Sr3ScNb2O9 (P-3m1) by r2SCAN meta-GGA -> E_form -3.29 eV per atom
SrPt3Bi3 (P63/m) by r2SCAN+rVV10 -> E_form -0.48 eV per atom